Task: estimate the the learned potential PET-MAD, at its own relaxed structure and not DFT's result for Sc2Ti2ON3 (R-3m).
Answer: MLIP-relaxed volume 10.31 Å^3/atom, E_f (MLIP energies, MLIP-relaxed geometries) -2.389 eV/atom and machine-learned force field energy above the hull of competing phases at MLFF-optimised geometries 31 meV per atom

Q: What does the learned potential PET-MAD, at its own relaxed structure and not DFT's give for Sr2ZnGaS (R3m)?
A: The MLIP-relaxed volume is 26.37 Å^3/atom, the E_f (MLIP energies, MLIP-relaxed geometries) is -1.201 eV/atom and the machine-learned force field energy above the hull of competing phases at MLFF-optimised geometries is 58 meV per atom.

Task: estimate the the learned potential PET-MAD, at its own relaxed structure and not DFT's result for CaLa2O4 (Pbam).
Answer: MLIP-relaxed volume 15.87 Å^3/atom, E_f (MLIP energies, MLIP-relaxed geometries) -3.484 eV/atom and machine-learned force field energy above the hull of competing phases at MLFF-optimised geometries 70 meV per atom

Task: estimate the the learned potential PET-MAD, at its own relaxed structure and not DFT's result for ThAuGa (F-43m).
Answer: MLIP-relaxed volume 25.11 Å^3/atom, E_f (MLIP energies, MLIP-relaxed geometries) -0.708 eV/atom and machine-learned force field energy above the hull of competing phases at MLFF-optimised geometries 113 meV per atom

Task: estimate the the learned potential PET-OMATPES, at its own relaxed structure and not DFT's result for Ce3Co2Si7 (Cmmm).
Answer: MLIP-relaxed volume 17.12 Å^3/atom, E_f (MLIP energies, MLIP-relaxed geometries) -0.623 eV/atom and machine-learned force field energy above the hull of competing phases at MLFF-optimised geometries 63 meV per atom

Q: What does the learned potential PET-MAD, at its own relaxed structure and not DFT's give for CaPdAsP (Ama2)?
A: The MLIP-relaxed volume is 21.01 Å^3/atom, the E_f (MLIP energies, MLIP-relaxed geometries) is -0.857 eV/atom and the machine-learned force field energy above the hull of competing phases at MLFF-optimised geometries is 55 meV per atom.

Q: What does the learned potential PET-MAD, at its own relaxed structure and not DFT's give for Ti3ZnO (Pm-3m)?
A: The MLIP-relaxed volume is 13.47 Å^3/atom, the E_f (MLIP energies, MLIP-relaxed geometries) is -1.264 eV/atom and the machine-learned force field energy above the hull of competing phases at MLFF-optimised geometries is 46 meV per atom.

Q: What does the learned potential PET-OMATPES, at its own relaxed structure and not DFT's give for CsMn2Zn2Sb3 (P63/mmc)?
A: The MLIP-relaxed volume is 28.77 Å^3/atom, the E_f (MLIP energies, MLIP-relaxed geometries) is -0.299 eV/atom and the machine-learned force field energy above the hull of competing phases at MLFF-optimised geometries is 62 meV per atom.